{"formula": "SrCa₃Cu₄ intermetallic", "sg": "#156", "case": "(112̄0) slab, film thickness 6.2 Å", "xc": "DFT-r2SCAN", "γ_surf [J m-2]": 0.8}
{"formula": "Y3Ni6Al2", "sg": "Im-3m", "case": "(510) surface, no spin", "xc": "DFT-r2SCAN", "γ_surf [J m-2]": 1.7}
{"formula": "Ta₈Sn intermetallic", "sg": "#139", "case": "(110) slab, film thickness 20.8 Å", "xc": "HSE12s", "remark": "doubtful: it includes the strain energy of another functional's geometry", "γ_surf [J m-2]": 3.1}
{"formula": "niobium(IV) oxide (NbO₂)", "sg": "#12", "case": "(201̄) slab, outermost layer NbO, subsurface O", "xc": "DFT-r2SCAN", "γ_surf [J m-2]": 1.3}
{"formula": "NaIrS2", "sg": "P-3m1", "case": "(11-20) surface, 3.6 Å film", "xc": "DFT-HSE06", "remark": "doubtful: it includes the strain energy of another functional's geometry", "γ_surf [J m-2]": 1.1}
{"formula": "NaScTe2", "sg": "P-3m1", "case": "(01-13) surface", "xc": "r2SCAN+rVV10", "γ_surf [J m-2]": 0.5}
{"formula": "Dy₂BC", "sg": "#12", "case": "(601̄) slab", "xc": "DFT-r2SCAN", "γ_surf [J m-2]": 1.5}
{"formula": "ZnWO4", "sg": "P2/c", "case": "(010) surface", "xc": "DFT-r2SCAN", "γ_surf [J m-2]": 0.5}
{"formula": "Hf₂ZrNi₉ intermetallic", "sg": "#194", "case": "(101̄2) slab, spin polarization neglected", "xc": "DFT-r2SCAN", "γ_surf [J m-2]": 2.5}
{"formula": "Ag2MgGeS4", "sg": "I-4", "case": "(110) surface, ending in half a plane of AgMg over S", "xc": "DFT-r2SCAN", "γ_surf [J m-2]": 0.6}
{"formula": "β-zirconium monosilicide", "sg": "#63", "case": "(010) slab, outermost layer Zr, subsurface Si", "xc": "DFT-r2SCAN", "γ_surf [J m-2]": 2.1}
{"formula": "Y3Ni3Ga8", "sg": "Immm", "case": "(123) surface, no spin", "xc": "DFT-PBEsol", "γ_surf [J m-2]": 1.4}
{"formula": "Nb₅IrRh₄ intermetallic", "sg": "#123", "case": "(110) slab, film thickness 4.0 Å", "xc": "SevenNet-0 (machine-learned potential)", "γ_surf [J m-2]": 1.7}
{"formula": "Rb₂CdGeTe₄", "sg": "#121", "case": "(110) slab", "xc": "r2SCAN+rVV10", "γ_surf [J m-2]": 0.3}
{"formula": "V₁₁Fe intermetallic", "sg": "#71", "case": "(001) slab, film thickness 12.4 Å", "xc": "SevenNet-l3i5 (machine-learned potential)", "γ_surf [J m-2]": 2.4}
{"formula": "LiMg₆ intermetallic", "sg": "#176", "case": "(112̄0) slab", "xc": "DFT-r2SCAN", "γ_surf [J m-2]": 0.7}
{"formula": "luzonite-type InGa₃P₄", "case": "(310) slab", "xc": "r2SCAN+rVV10", "γ_surf [J m-2]": 1.1}
{"formula": "Ni₃CuAl₃ intermetallic", "sg": "#160", "case": "(112̄0) slab, film thickness 5.3 Å", "xc": "PET-OMat-S (machine-learned potential)", "γ_surf [J m-2]": 1.4}
{"formula": "UHg2", "sg": "P6/mmm", "case": "(11-20) surface, 10.1 Å film", "xc": "HSEsol", "remark": "doubtful: it includes the strain energy of another functional's geometry", "γ_surf [J m-2]": 1.1}
{"formula": "cobalt arsenide sulfide (CoAsS)", "sg": "#31", "case": "(010) slab, outermost layer S, subsurface Co", "xc": "DFT-r2SCAN", "γ_surf [J m-2]": 1.6}
{"formula": "Pd₅Ag₄ intermetallic", "sg": "#139", "case": "(110) slab", "xc": "DFT-r2SCAN", "γ_surf [J m-2]": 1.3}
{"formula": "LaMgPd intermetallic", "sg": "#189", "case": "(112̄1) slab", "xc": "DFT-r2SCAN", "γ_surf [J m-2]": 0.9}
{"formula": "Ag₂SnTe₂S", "sg": "#36", "case": "(100) slab, outermost layer Te, subsurface Ag", "xc": "r2SCAN+rVV10", "γ_surf [J m-2]": 0.2}
{"formula": "NaInS2", "sg": "I-42d", "case": "(110) surface", "xc": "r2SCAN+rVV10", "γ_surf [J m-2]": 0.6}